Q: What does DFT (r2SCAN) give for cubic Au4YCa3 (space group Im-3m)?
A: The wavelength (dip in reflectance) is 520 nm and the reflectance (dip in reflectance) is 29 %.